Calculated properties

Q: What does PET-OMat-S (machine-learned potential) give for RuBaTe (P-6m2, hexagonal)?
A: The volume of the conventional unit cell (3 atoms) is 88.88 Å³.